DFT results

r²SCAN predicts that CHf4N3 (Cmmm) has a unit cell volume of 187.6 Å³, a number of formula units Z of 2 and a volume per atom of 11.73 Å³.
PBEsol gives LuMn2Sb2 (P-3m1) a unit cell volume (Z = 1) of 110.7 Å³.
PBE predicts that Au2Ca (Imma) has a unit-cell volume (Z = 4) of 276.2 Å³.
r²SCAN+D3(BJ) gives Ag2KPS4 (I-42m) a cell volume (16 atoms) of 351.4 Å³ and a volume per atom of 21.96 Å³.
vdW-DF-C09 predicts that γ-indium(II) selenide (R3m) has a unit cell volume (hexagonal axes, Z = 6) of 348.8 Å³.
PET-OMat-S+D3(BJ) (machine-learned potential) gives Sb6Se2Te7 (C2/m) a conventional cell volume (30 atoms) of 916.6 Å³ and a volume per atom of 30.55 Å³.
r²SCAN predicts that BiHfIr2ScTe (I-4) has a unit cell volume (Z = 4) of 516.5 Å³.
PBEsol gives rock-salt beryllium monoxide a unit-cell volume (8 atoms) of 47.48 Å³ and a volume per atom of 5.935 Å³.
rev-vdW-DF2 predicts that Ba4CdZn (Cmmm) has a volume of the unit cell (12 atoms) of 537.9 Å³ and a volume per atom of 44.82 Å³.
PBEsol predicts that Sc4AlN5 (C2/m) has a volume of the conventional unit cell of 212.4 Å³ and a number of formula units Z of 2.
r²SCAN predicts that Mg5Y2 (Ibam) has a conventional cell volume (Z = 4) of 733.9 Å³.
r²SCAN gives MnBeB3 (P21/m) a unit-cell volume (10 atoms) of 75.80 Å³.